First-principles data

We ran r2SCAN on t-Na3PS4 and found that its nearest neighbours (P–S) is 2.06 Å and its nearest neighbours (Na–S) is 2.82 Å.
When triclinic ZnS2O7 in P-1, No. 2 is calculated with r2SCAN, the bulk modulus is 33 GPa.
When orthorhombic SrZn2GaGe in Imm2, No. 44 is calculated with r2SCAN, the quadrupole coupling size (Ga) is 21.6 MHz, the highest NQR line (Ga) is 11.5 MHz, the field gradient Vzz (Ge) is 2.65 ×10²¹ V/m², the field gradient's asymmetry (Ge) is 0.54, the quadrupole coupling size (Ge) is 12.6 MHz and the highest NQR line (Ge) is 2.05 MHz.
We ran r2SCAN on monoclinic BaTeO4 in P21/c, No. 14 (temp. 300 K) and found that its median free path (heat carriers) is 16 nm, its median speed (heat carriers) is 1.9 km/s and its median lifetime (heat carriers) is 8.5 ps.
We ran r2SCAN on tetragonal Li4CdAl3 in P-4m2, No. 115 and found that its interband ε2 (0.5 eV) is 38, its interband ε2 (0.75 eV) is 25, its interband ε2 (1 eV) is 7.9, its interband ε2 (1.25 eV) is 4.0, its interband ε2 (1.5 eV) is 4.1 and its interband ε2 (2 eV) is 22.
When Ga substituting for Sn (Ga_Sn) in monoclinic Sn(SO3)2 in P21/c, No. 14 (optimal growth conditions for forming the defect) is calculated with r²SCAN with HSE06 band edges (remark: further charges may be stable), the formation energy with Fermi level at valence band top (charge 0) is 1.14 eV and the formation energy with Fermi level at valence band top (charge -1) is 3.05 eV.
We ran r2SCAN on a (10-11)-oriented trigonal AlSiCN surface in P3m1, No. 156 (remark: may be polar) and found that its surface energy is 3.26 J/m2.
We ran HSE06 on monoclinic Ca2W2N5 in C2/m, No. 12 (remark: doubtful: it includes the strain energy of another functional's geometry) and found that its formation energy is -0.73 eV/atom.
We ran PET-OMat-S (machine-learned potential) on Ca2Ag3Au in R-3m (on the lattice of Ca2Pd3Au) and found that its lowest optical phonon at the zone centre (negative if imaginary) is 50.68 cm⁻¹.
We ran r2SCAN on Rb3AgF7 in P4/mbm and found that its field gradient Vzz (Ag) is 18.4 ×10²¹ V/m² and its field gradient's asymmetry (Ag) is 0.08.
Experimentally, KCl (Fm-3m) has a = 6.293 Å (sylvite, rock salt, 298 K, X-ray diffraction). When sylvite (KCl) is calculated with MS2, the lattice constant a is 6.291 Å.
We ran r2SCAN on rhombohedral Mo6SbS8 in R-3, No. 148 (remark: metallic, and in good metals electrons carry most of the heat) and found that its bulk over shear modulus is 2.61, its longitudinal sound speed is 4.73 km/s, its transverse sound speed is 2.38 km/s, its mean sound speed is 2.67 km/s, its Debye temperature is 301 K and its minimum lattice thermal conductivity is 0.76 W/(m K).
We ran r²SCAN+rVV10 on SiC2N4(110) (Pn-3m) on Ca2SnO4(101) (Pbam) and found that its work of separation is 1.50 J/m², its shortest distance across is 1.60 Å and its interface dipole is 0.66 eV.
We ran r2SCAN on ScMgHfAg in P4mm and found that its electrons per atom (filled shells, Sc 3d) is 1.9, its band centre from the Fermi level (filled shells, Sc 3d) is -0.96 eV, its electrons per atom (filled shells, Hf 5d) is 3.3, its band centre from the Fermi level (filled shells, Hf 5d) is -0.99 eV, its electrons per atom (filled shells, Ag 4d) is 9.8 and its band centre from the Fermi level (filled shells, Ag 4d) is -5.06 eV.
When monoclinic MgNiSi2 in P21/m, No. 11 is calculated with r2SCAN, the bulk modulus is 114 GPa.
We ran r2SCAN on orthorhombic ZrSc in Pmma, No. 51 (superlattice with 3/3 periodicity) and found that its density of states within about 0.4 eV of the Fermi level is 1.227 states/eV per atom.
We ran HSE06 on monoclinic LaY3Sc4O12 in Pm, No. 6 and found that its electronic permittivity is 4.13, its refractive index is 2.03, its birefringence is 0.046, its reflectance below the gap is 0.116 and its electronic polarisability is 30.6 Å³ per formula unit.
When KLaTe2(10-14) (R-3m) with a Ge3N4(10-10) (P31c) overlayer is calculated with r²SCAN+rVV10 with HSE06 band edges, the valence offset (film less substrate) is -0.914 eV and the conduction offset (film less substrate) is 0.950 eV.
We ran r2SCAN on Ruddlesden-Popper Sr3Cr2O7 and found that its density is 5.46 g/cm³, its energy above competing phases is 10 meV/atom, its cohesive energy is 5.44 eV/atom and its states at Fermi level is 0.40 per eV per atom.
We ran MS1 on GeSi6C in R3m (at 10 GPa) and found that its theoretical band gap is 0.00 eV.
We ran r2SCAN on Ga5P2As2Sb in R3m and found that its lowest optical phonon at the zone centre (negative if imaginary) is 40.83 cm⁻¹.
We ran HSE06 on monoclinic Mg5(CO3)4(OH)2·4H2O in P21/c, No. 14 and found that its theoretical band gap is 6.54 eV.
In experiments on YIr2 (Fd-3m), the band gap is 0 eV (a metal, no gap). When C15 YIr2 in Fd-3m, No. 227 is calculated with PBEsol, the theoretical band gap is 0.00 eV.
We ran r2SCAN on VNiZn2 in P4/mmm and found that its electrons per atom (filled shells, V 3d) is 4.2, its band centre from the Fermi level (filled shells, V 3d) is -1.43 eV, its electrons per atom (filled shells, Ni 3d) is 9.1, its band centre from the Fermi level (filled shells, Ni 3d) is -1.67 eV, its electrons per atom (filled shells, Zn 3d) is 10 and its band centre from the Fermi level (filled shells, Zn 3d) is -7.34 eV.
When orthorhombic MgIr2Si in Cmcm, No. 63 is calculated with r2SCAN, the mean Bader charge (Mg) is 1.63 e, the mean Bader charge (Ir) is -1.44 e and the mean Bader charge (Si) is 1.25 e.
When hexagonal ZrCr3Ge2 in P63/mmc, No. 194 is calculated with r2SCAN, the unscreened plasma energy of free electrons is 1.79 eV, the least unscreened plasma energy over polarisations is 1.74 eV, the lowest plasmon is 17.67 eV, the sunlight absorbed by an opaque piece is 46 %, the daylight through a 10 nm film is 21 % and the width of hyperbolic range is 0.00 eV.
We ran r2SCAN on tetragonal Y2Zn4Ga3Al in P-4m2, No. 115 and found that its absorption of a small sphere in water (400 to 700 nm) is 12 μm²/μm³ and its absorption of a small sphere in water (700 to 1350 nm) is 4.5 μm²/μm³.
We ran r²SCAN+rVV10 on monoclinic Pt2GeO6 in C2/m, No. 12 (remark: without LO-TO splitting) and found that its highest zone-center phonon frequency is 635 cm-1.
We ran PBEsol on a neutral Cu vacancy (next to 9 Cu and 3 Rh) in RhCu5 in R32 (24-atom cell) and found that its density of states within about 0.4 eV of the Fermi level is 0.580 states/eV per atom.
We ran band alignment in G0W0 (on r²SCAN's bands) on a (1 1 0)-oriented orthorhombic Sm3GaO6 surface in Cmc21, No. 36 (remark: 4f levels left out) and found that its surface ionisation energy by G0W0 at the most stable face is 6.60 eV and its surface electron affinity by G0W0 at the most stable face is 0.74 eV.
When triclinic YTaON2 in P1, No. 1 is calculated with r2SCAN, the hole mass (at 3° from the normal to the bc plane) is 2.2 m_e, the hole mass (at 7° from [01−1]) is 5.6 m_e and the hole mass (at 8° from [011]) is 17 m_e.
When holes in monoclinic Cu2SiS3 in Cc is calculated with HSE06+SOC, the Seebeck coefficient at 900 K (doping 1e+18 per cm³) is 768 μV/K, the Seebeck coefficient at 900 K (doping 1e+19 per cm³) is 570 μV/K, the Seebeck coefficient at 900 K (doping 1e+20 per cm³) is 372 μV/K and the Seebeck coefficient at 900 K (doping 1e+21 per cm³) is 186 μV/K.